Calculated properties

Pd₃Pt [I4/mmm, No. 139]
functional: DFT-r2SCAN
unit cell volume (8 atoms): 119.8 Å³

MgSnO₂ [P3m1, No. 156]
functional: DFT (LDA)
volume of the conventional unit cell: 172.2 Å³
number of formula units Z: 3

Rb₂TmInI₆ [R3̄, No. 148]
functional: r2SCAN+rVV10
unit cell volume (hexagonal axes): 1358 Å³
number of formula units Z: 3

ordered HfSnS₃.₅Se₀.₅ [P3m1, No. 156]
functional: PET-OMAD-S+D3(BJ) (machine-learned potential)
cell volume: 252.5 Å³
number of atoms in the cell: 12
volume per atom: 21.04 Å³

ordered Ba₀.₅Sr₀.₅IrGe₃ [Amm2, No. 38]
functional: PET-OMAD-S (machine-learned potential)
conventional cell volume (20 atoms): 406.8 Å³

CrFe₃Co₄ [Fmm2, No. 42]
functional: DFT-PBEsol
cell volume (Z = 4): 323.9 Å³
volume per atom: 10.12 Å³

Ta3TiRh4Cu16 [P-43m]
functional: DFT-r2SCAN
unit cell volume (24 atoms): 302.1 Å³

antiperovskite Cr3GaN [Pm-3m]
functional: DFT-PBEsol
unit cell volume (5 atoms): 53.89 Å³
volume per atom: 10.78 Å³

TaNb₂Te₄ [P2₁/m, No. 11]
functional: r2SCAN+rVV10
unit-cell volume: 362.7 Å³
number of atoms in the cell: 14

IrSn₂ [Fm3̄m, No. 225]
functional: MS0
cell volume (Z = 4): 252.9 Å³

ordered CdTe₀.₇₅Se₀.₂₅ [P4̄3m, No. 215]
functional: HSE06+D3
cell volume V: 255.8 Å³
number of atoms in the cell: 8

Co₂MnSn [Fm3̄m, No. 225]
functional: DFT-r2SCAN
unit-cell volume (16 atoms): 210.7 Å³

Ba₂SnS₄ [Ama2, No. 40]
functional: DFT-PBE
unit cell volume (28 atoms): 871.4 Å³

thallium gallium ditelluride (TlGaTe₂) [I4/mcm, No. 140]
functional: B3LYP
unit-cell volume (Z = 4): 564.8 Å³
volume per atom: 35.30 Å³

GaAlBSb₃ [Imm2, No. 44]
functional: DFT-PBEsol
unit cell volume (12 atoms): 298.7 Å³

MnFeNi [I4mm, No. 107]
functional: DFT-PBE
remark: not the ground state
unit cell volume: 66.52 Å³
number of atoms in the cell: 6

Cu₃VTe₃Se [R3m, No. 160]
functional: DFT-r2SCAN
conventional cell volume (hexagonal axes, Z = 3): 592.8 Å³

MnAlSi [Fdd2, No. 43]
functional: DFT-r2SCAN
volume of the conventional unit cell (24 atoms): 296.6 Å³
volume per atom: 12.36 Å³

HgZn₄Se₃Te₂ [R3m, No. 160]
functional: Stillinger-Weber (force field)
unit cell volume (hexagonal axes): 773.0 Å³
number of formula units Z: 3
volume per atom: 25.77 Å³

Ag₆InF₁₂ [R3̄, No. 148]
functional: DFT-r2SCAN
unit cell volume (hexagonal axes, 57 atoms): 846.4 Å³

RbCu₂As [I4₁/amd, No. 141]
functional: DFT-HSE06
unit cell volume: 452.2 Å³
number of atoms in the cell: 16

CeVO4 [P21/c]
functional: DFT-r2SCAN
volume of the unit cell (24 atoms): 286.8 Å³
volume per atom: 11.95 Å³

BaLaCuTeSe₂ [Cmcm, No. 63]
functional: DFT-HSE06
unit cell volume (24 atoms): 747.6 Å³

anti-CdI2-type dititanium monoxide
functional: PET-OMat-S (machine-learned potential)
unit-cell volume (Z = 1): 36.93 Å³

rock-salt niobium(III) nitride
functional: DFT-r2SCAN
unit cell volume (8 atoms): 85.84 Å³

manganese(II) carbodiimide (MnCN₂) [R3̄m, No. 166]
functional: SevenNet-l3i5 (machine-learned potential)
volume of the conventional unit cell (hexagonal axes): 141.3 Å³
number of formula units Z: 3

Rb₂Np₂PuTe₆ [C2/m, No. 12]
functional: r2SCAN+rVV10
volume of the conventional unit cell (Z = 2): 900.9 Å³

NaCaP [P6̄2m, No. 189]
functional: DFT-r2SCAN
unit cell volume (Z = 3): 203.6 Å³

InGaSSe [Pm, No. 6]
functional: SCAN+rVV10
volume of the unit cell: 203.4 Å³
number of formula units Z: 2
volume per atom: 25.43 Å³

Cs₃AlBi₂ [Pbca, No. 61]
functional: r2SCAN+rVV10
conventional cell volume (48 atoms): 2230 Å³

potassium trichloride (KCl₃) [R3̄m, No. 166]
functional: PET-OMAD-S (machine-learned potential)
volume of the conventional unit cell (hexagonal axes): 456.9 Å³
number of formula units Z: 3
volume per atom: 38.08 Å³

WRh₃ [P6₃/mmc, No. 194]
functional: BEEF-vdW
conventional cell volume (8 atoms): 116.1 Å³